CsLiRhF6 (P312)
functional: r²SCAN
energy above the ground-state hull: 31 meV per atom
E_coh: 3.86 eV/atom
mass density: 3.76 g cm⁻³

NbCrCo (Imma), at 12 GPa
functional: PET-OMat-S (machine-learned potential)
lowest optical phonon frequency at Γ (imaginary shown as negative): 137.3 1/cm

LaAuN (P4/nmm)
functional: r²SCAN
CIE 1976 lightness: 65
CIELAB a*: 1
CIE 1976 b* coordinate: 7
chroma in the CIE L*a*b* colour space: 8

Li2Nb5Pd (Cmmm)
functional: r²SCAN
mass density: 7.11 g cm⁻³
energy relative to competing phases: 122 meV per atom
Fermi-level density of states: 0.80 per eV per atom

SrIr2Ge2 (I4/mmm)
functional: r²SCAN
remark: without LO-TO splitting
top zone-centre optical mode: 245 1/cm

Fe2PuI8 (C2/m)
functional: r2SCAN+U+rVV10
largest sphere-integrated spin magnetisation: 4.50 μ_B

TiAlGe (Cmcm)
functional: r²SCAN
modulus of rigidity (G): 84 GPa
Young modulus: 203 GPa

amorphous Ge14S47Se23Te16
functional: r2SCAN+rVV10
remark: a learned potential made the glass; this method failed its lab check; its conductivities tend to be low
diffuson thermal conductivity (Allen-Feldman) at 300 K: 0.136 W m⁻¹ K⁻¹
thermal diffusivity (300 K): 0.105 mm²/s

Mg11As4Se5 (I-4m2)
functional: HSE06
calculated lowest direct bandgap: 2.23 eV
calculated SOC-corrected band gap: 2.21 eV

Mg4Au2Zn (R-3m)
functional: r²SCAN
Fermi-level DOS projected onto Au 5d orbitals (per eV per Au atom): 0.032
Fermi-level DOS projected onto Zn 3d orbitals (per eV per Zn atom): 0.004

MnAu5 (Cmmm)
functional: PBEsol+SOC
average DOS within approximately ±0.2 eV of the Fermi level: 0.378 states/eV per atom
largest atomic spin magnetic moment: 4.027 μ_B
maximum absolute local orbital moment: 0.019 μ_B

Y4InC2S (P-6m2)
functional: r²SCAN
wavelength of the dip in R(λ): 410 nm
reflectivity at the dip: 25 %

Ag2ZrTe3 (C2/m), n-type conduction
functional: r2SCAN + SOC
remark: The undoped crystal's own electrons and holes change the coefficient by 10 μV/K or more up to 10¹⁹ per cm³ at 600 K and up to 10²⁰ at 900 K, and the second set's often at heavier doping and lower temperature too. Those values, of which some even have their sign reversed, hang on the gap, and on giving electrons and holes the same relaxation time. r2SCAN usually makes a gap too narrow
thermopower at 900 K for a doping level of 1e+18 cm⁻³: 31 μV/K
thermopower at 900 K for a doping level of 1e+19 cm⁻³: -105 μV/K
thermopower at 900 K for a doping level of 1e+20 cm⁻³: -260 μV/K
thermopower at 900 K for a doping level of 1e+21 cm⁻³: -84 μV/K

Zn2SiO4-V (Imma), Bi substituting for Si, 1 in 4
functional: r²SCAN
substitution energy: 6.93 eV

ordered Mg0.5Hg0.25Cd0.25S (I-42m), point defect V_Hg, in the growth that favours it most
functional: r2SCAN with HSE06 band edges
remark: further charges may be stable
defect formation energy at mid-gap: 2.25 eV

Cu2CdSnSeS3 (Cm), valence-band holes
functional: r2SCAN + SOC
remark: The undoped crystal's own electrons and holes change the coefficient by 10 μV/K or more up to 10¹⁸ per cm³ at 300 K, up to 10¹⁹ at 600 K and up to 10²⁰ at 900 K, and the second set's often at heavier doping and lower temperature too. Those values, of which some even have their sign reversed, hang on the gap, and on giving electrons and holes the same relaxation time. r2SCAN usually makes a gap too narrow. HSE06 gives these bands a gap of 0.97 eV
thermopower at 300 K for a doping level of 1e+18 cm⁻³: 528 μV/K
thermopower at 300 K for a doping level of 1e+19 cm⁻³: 405 μV/K
thermopower at 300 K for a doping level of 1e+20 cm⁻³: 217 μV/K
thermopower at 300 K for a doping level of 1e+21 cm⁻³: 71 μV/K

hexagonal Pm(0001) grown on hexagonal BeO(11-20)
functional: r2SCAN+rVV10
remark: this method failed a lab check: work of separation
interfacial work of separation: 1.13 J/m²

Sb6O5F8 (P1)
functional: r2SCAN and r2SCAN+rVV10
n for E ∥ (θ = 83° from z, φ = −90° from x): 1.762
n for E ∥ (θ = 9° from z, φ = 54° from x): 1.796
n for E ∥ (θ = 85° from z, φ = 179° from x): 1.936

hexagonal ZnO(11-20)/cubic ZnS(100) interface
functional: HSE06
remark: this method missed its lab check
valence band offset (ZnO relative to ZnS): -0.41 eV
conduction band offset (ZnO relative to ZnS): -1.29 eV
measured: the interface of ZnS with ZnO: valence band offset 1.7 eV (ZnS's edge is the higher, film, 298 K, UPS), conduction band offset 2.15 eV (ZnS's edge is the higher, film, 298 K, derived from measured valence offset and band gaps, UPS plus band gaps)

Cr2Ir5Au (I4/mmm)
functional: LDA
remark: doubtful: it includes the strain energy of another functional's geometry
enthalpy of mixing ΔH_mix from the Pm-3m end members CrIr3 and CrAu3: 151.5 meV per atom

tetragonal Pd4Se(110) grown on half-Heusler HoNiSb(110)
functional: r2SCAN+rVV10
shortest distance across the interface: 2.52 Å
dipole-induced potential shift at the interface: 1.02 eV

6H-SiC(0001) contacted by V2Ga5
functional: r²SCAN
interfacial energy γ: 1.74 J/m²

ScNb2Ru3 (P4/mmm)
functional: r²SCAN
calculated band gap: 0.00 eV

NdBi2O4I (P4/mmm), point defect Bi_Nd
functional: r2SCAN with HSE06 band edges
remark: further charges may be stable
no-phonon line energy for electron trapping by the defect in charge state +1: 1.80 eV
Franck–Condon shift for electron capture at charge +1: 0.59 eV
average vibrational quantum for electron capture by a centre of charge +1: 61 meV
lower bound on the Huang–Rhys factor S for electron capture in charge state +1: 9.7
classical activation energy for non-radiative electron capture by a centre of charge +1: 0.62 eV
photoluminescence peak energy for radiative recombination of a conduction-band electron with the defect in charge state +1: 1.21 eV